First-principles data

hexagonal hafnium(0001)/orthorhombic Si2CN4(100)
functional: r2SCAN+rVV10
minimum distance across the interface d_min: 2.07 angstrom
dipole-induced potential shift at the interface: -0.02 eV

cubic zirconium dodecaboride (110)/cubic zirconia(110)
functional: r2SCAN+rVV10
minimum distance across the interface d_min: 1.45 angstrom
dipole-induced potential shift at the interface: 1.02 eV

Fm-3m Ag(100) on Ima2 Ba2In2O5(100)
functional: r2SCAN+rVV10
minimum distance across the interface d_min: 2.06 angstrom
dipole-induced potential shift at the interface: -0.378 eV

P6/mmm HfB2(10-11) on Amm2 BaTiO3(100)
functional: r2SCAN+rVV10
minimum distance across the interface d_min: 2.09 angstrom
dipole-induced potential shift at the interface: -0.0924 eV

cubic lanthanum tristannide (110)/tetragonal barium titanate (110)
functional: r2SCAN+rVV10
minimum distance across the interface d_min: 2.33 angstrom
dipole-induced potential shift at the interface: -0.322 eV

R-3m Ti8C5(0001) on P63mc AlN(0001)B, fit 3
functional: r2SCAN+rVV10
minimum distance across the interface d_min: 1.95 angstrom
dipole-induced potential shift at the interface: 1.06 eV

P-3m1 PtSe2(0001) on P42/nmc HfO2(101)
functional: r2SCAN+rVV10
minimum distance across the interface d_min: 2.99 angstrom
dipole-induced potential shift at the interface: -0.44 eV

Pm-3m PdCu3(100) on P-3m1 Hf2N2S(01-11)
functional: r2SCAN+rVV10
minimum distance across the interface d_min: 2.08 angstrom
dipole-induced potential shift at the interface: 0.56 eV